Calculated properties

Q: What does r2SCAN+U give for orthorhombic FeLiGeO₄ (No. 74)?
A: The bulk modulus is 141 GPa.

Task: estimate the PBEsol result for tetragonal Zn₂RhY₃ (No. 123).
Answer: bulk modulus 80 GPa